Computed values

zincblende GaBi | r²SCAN+rVV10 | cell volume V: 252.2 Å³ | number of atoms in the cell: 8 | volume per atom: 31.52 Å³
cubic antiperovskite Ca3SnO | MACE-MPA-0+D3(BJ) (machine-learned potential) | unit cell volume: 111.2 Å³ | number of formula units Z: 1 | volume per atom: 22.24 Å³
tetragonal PrFe2B2 (space group I4/mmm) | r²SCAN+rVV10 | volume of the conventional unit cell (10 atoms): 131.4 Å³
monoclinic HfTa5C6 (space group C2/m) | DFT-PBE | volume of the conventional unit cell (24 atoms): 273.4 Å³ | volume per atom: 11.39 Å³
monoclinic ZnTi2GeS6 (space group Pm) | r²SCAN+rVV10 | unit cell volume (Z = 8): 1602 Å³ | volume per atom: 20.03 Å³
monoclinic Sr4Mg2BiP3 (space group Cm) | DFT-r2SCAN | unit cell volume (Z = 2): 582.9 Å³
monoclinic YThB5 (space group C2/c) | DFT-r2SCAN | conventional cell volume: 733.6 Å³ | number of atoms in the cell: 56
tetragonal Ni5Cu4 (space group I4/mmm) | MACE-MPA-0 (machine-learned potential) | unit-cell volume (Z = 2): 204.5 Å³ | volume per atom: 11.36 Å³
cubic LiLaScCd (space group F-43m) | PET-OMat-S (machine-learned potential) | unit cell volume: 417.6 Å³ | number of atoms in the cell: 16
Pt10GaPb (space group Pmmm) | DFT-r2SCAN | cell volume V: 189.6 Å³ | number of formula units Z: 1 | volume per atom: 15.80 Å³
rhombohedral CoNi3Al4 (space group R3) | MACE-MPA-0 (machine-learned potential) | conventional cell volume (hexagonal axes): 293.0 Å³ | number of formula units Z: 3
cubic LiAgZnIn (space group F-43m) | DFT-HSE06 | volume of the unit cell: 277.4 Å³ | number of formula units Z: 4
monoclinic Rh2Al9 (space group P21/c) | DFT-r2SCAN | conventional cell volume (22 atoms): 350.9 Å³
monoclinic K2CaCu2Cl6 (space group C2/m) | r²SCAN+rVV10 | unit cell volume (Z = 2): 571.3 Å³ | volume per atom: 25.97 Å³
L12 Ni3Pt (space group Pm-3m) | DFT-PBEsol | volume of the conventional unit cell: 46.63 Å³ | number of atoms in the cell: 4
LiInO2 (space group I41/amd) | PET-OMat-S (machine-learned potential) | cell volume: 181.7 Å³ | number of atoms in the cell: 16